Calculated properties

- AlAs, migration of the germanium interstitial, zinc-blende, doubly positive: HSE06 migration barrier (in all three dimensions) 1.66 eV
- Sn3Te4 (R-3m): r2SCAN+rVV10 rms displacement at 298 K (Sn, c) 0.137 Å, rms displacement at 298 K (Sn, perpendicular to c) 0.126 Å, rms displacement at 298 K (Te, c) 0.121 Å, rms displacement at 298 K (Te, perpendicular to c) 0.123 Å
- amorphous lanthanum-oxygen (40 at.% La and 60 at.% O), Yb_La center: HSE06 (remark: this method failed its lab check; a learned potential made the glass) standard deviation over sites of the transition level above valence band (+1/0) 0.24 eV, standard deviation over sites of the transition level above valence band (0/-1) 0.26 eV
- CdCsGeRb (Amm2): r2SCAN shifted to the HSE06 gap refractive index at long wavelengths 3.15, electronic permittivity 9.95, refractive index at 589 nm 3.52, birefringence at long wavelengths 0.544, birefringence at 589 nm 1.261, onset of direct absorption at 1 per μm 0.95 eV
- Ca₃InPt₃ (Cmcm): r2SCAN theoretical band gap 0.00 eV
- Ba5Ge2N6 (C2/c): HSE06 theoretical band gap 2.27 eV
- K2AuSb (Cmcm), (110) surface, ending in half a plane of K over Sb, from the bulk band edges: r2SCAN+rVV10 surface electron affinity 1.37 eV
- Sc2AuSe (Cmcm): r2SCAN states at the Fermi level per eV per atom of its element (Sc 3d) 0.73, states at the Fermi level per eV per atom of its element (Au 5d) 0.068, states at the Fermi level per eV per atom of its element (Se 4p) 0.043
- Li8Pb2Mn2O11 (P1): r2SCAN+U volume 10.2 Å³/atom
- KCuUSe3 (Cmcm): r2SCAN+rVV10 energy above hull 0.0 meV/atom, cohesive energy 4.51 eV/atom, density 6.14 g/cm³
- sodalite-type Mg₄N₁₂P₆S: r2SCAN mean Bader basin volume (Mg) 5.6 Å³, mean Bader basin volume (P) 3.4 Å³, mean Bader basin volume (N) 16.7 Å³, mean Bader basin volume (S) 41.0 Å³
- Cu4Zr2Se5S (Cm): SG4 formation energy -0.76 eV/atom